Formula  Space group  Case  experimental value  Method  Remark  Result
In2Ag2SiS6  #9  -  -  r2SCAN  -  frequency ω of the strongest infrared-active mode 524 1/cm; maximum IR mode intensity 524 km/mol; sum of IR intensities 3265 km/mol; largest ωLO among the polar modes 562 1/cm
Co5Cu  #65  -  -  r2SCAN  -  longest Co bond length in the first coordination shell 2.555 angstrom
pyrite-type OsS2  #205  -  cohesive energy 5.19 eV per atom, density 9.52 g/cm³ (erlichmanite, pyrite type), formation enthalpy -146 kJ/mol (298 K)  r2SCAN  -  formation energy relative to the convex hull 0.0 meV/atom; cohesive energy Ec 5.17 eV per atom; ρ 9.42 g cm⁻³; formation enthalpy with spin-orbit coupling -0.481 eV per atom
CrTb6Te2  #189  (10-10)-oriented surface  -  r2SCAN  -  workfunction 3.01 eV
orthorhombic ZnGeN2  -  Mg(i)  -  a hydrogen-like model (on r2SCAN's band mass)  a hydrogen-like estimate  min(ET − EV, EC − ET) for the deepest defect level 0.11 eV
Ga3MgSr4  #25  -  -  r2SCAN  -  formation energy relative to the convex hull 71 meV/atom; cohesive energy Ec 2.51 eV per atom; ρ 3.64 g cm⁻³
RuYB4  #55  -  -  r2SCAN  -  4d orbital population per Y atom (occupied states) 2.0; normalized first moment of the occupied Y 4d projected density of states about EF -4.24 eV; 4d orbital population per Ru atom (occupied states) 7.0; normalized first moment of the occupied Ru 4d projected density of states about EF -3.33 eV; 2p orbital population per B atom (occupied states) 2.5; normalized first moment of the occupied B 2p projected density of states about EF -4.75 eV
chalcopyrite GaAgSe2  -  -  -  HSE06 with spin–orbit coupling  -  Seebeck coefficient at zero doping and 900 K with 1/τ(E) ∝ DOS(E) -763 uV/K